At the HSE06 hybrid DFT level, dicalcium stannide (Ca₂Sn) [P6₃/mmc, hexagonal] shows a calculated band gap including spin-orbit coupling of 0.00 eV. In the lab, Ca2Sn (PbCl2 type, Pnma) shows a band gap of 0.9 eV.
At the HSE06 hybrid DFT level, the lanthanum bismuth arsenide La₅BiAs₄ [I4/mmm, tetragonal] shows a calculated band gap including spin-orbit coupling of 0.00 eV.
At the r2SCAN+rVV10 level, CeGdSbI2 [P3m1] shows a calculated band gap including spin-orbit coupling of 0.00 eV.
At the r2SCAN meta-GGA level, La2MnIr4Ga3 [P-4m2] shows a calculated band gap including spin-orbit coupling of 0.00 eV.
At the r2SCAN+rVV10 level, the silver gold iridium chloride Ag₂AuIrCl₈ [P1̄, triclinic] shows a calculated band gap including spin-orbit coupling of 0.10 eV.
According to r2SCAN meta-GGA, La4AgAu3 [Pm] has a calculated band gap including spin-orbit coupling of 0.00 eV.
According to HSE06 hybrid DFT, PdGeTe [P2₁3, cubic] has a calculated band gap including spin-orbit coupling of 0.00 eV.
According to r2SCAN meta-GGA, the zirconium gold antimonide ZrAuSb₂ [Amm2, orthorhombic] has a calculated band gap including spin-orbit coupling of 0.00 eV.
According to r2SCAN meta-GGA, intermetallic SrMgIrZn [R3m, rhombohedral] has a calculated band gap including spin-orbit coupling of 0.00 eV.
According to r2SCAN meta-GGA, Mn₂Fe₂NiIrGa₂ [P4̄m2, tetragonal] has a calculated band gap including spin-orbit coupling of 0.00 eV.
At the r2SCAN+rVV10 level, La₈IrAs₃Te₄ [R3̄m, rhombohedral] shows a calculated band gap including spin-orbit coupling of 0.00 eV.
According to HSE06 hybrid DFT, the calcium gold zinc phosphide Ca₃Au₂Zn₂P₄ [P3̄m1, trigonal] has a calculated band gap including spin-orbit coupling of 0.00 eV.